According to r2SCAN, Nb3Ru4Zn in P4/mmm has an elastic constant (C11) of 389 GPa, an elastic constant (C12) of 161 GPa, an elastic constant (C13) of 183 GPa, an elastic constant (C33) of 373 GPa, an elastic constant (C44) of 109 GPa and an elastic constant (C66) of 73.5 GPa. At the r2SCAN level, MgSiAsP in Cc shows an elastic constant (C46) of -0.9 GPa. According to r2SCAN, V5S8 in C2/m has an elastic constant (C11) of 116 GPa, an elastic constant (C12) of 37.0 GPa, an elastic constant (C13) of 36.2 GPa, an elastic constant (C22) of 149 GPa, an elastic constant (C23) of 34.9 GPa and an elastic constant (C33) of 161 GPa. According to r2SCAN, TiCoRhPt in Pmmm has an elastic constant (C11) of 351 GPa, an elastic constant (C12) of 164 GPa, an elastic constant (C13) of 177 GPa, an elastic constant (C22) of 283 GPa, an elastic constant (C23) of 174 GPa and an elastic constant (C33) of 338 GPa. At the r2SCAN level, Mg2Rh5B4 in Fmmm shows an elastic constant (C44) of 63.8 GPa, an elastic constant (C55) of 63.1 GPa and an elastic constant (C66) of 58.8 GPa. According to r2SCAN+rVV10, Ag2BiSbTe4 in P2/m has an elastic constant (C46) of 6.0 GPa. At the r2SCAN level, YSc2S4 in Cmcm shows an elastic constant (C44) of 35.8 GPa, an elastic constant (C55) of 47.8 GPa and an elastic constant (C66) of 67.2 GPa. At the r2SCAN level, V6ZnAl in Amm2 shows an elastic constant (C11) of 260 GPa, an elastic constant (C12) of 123 GPa, an elastic constant (C13) of 42.1 GPa, an elastic constant (C22) of 170 GPa, an elastic constant (C23) of 99.8 GPa and an elastic constant (C33) of 269 GPa.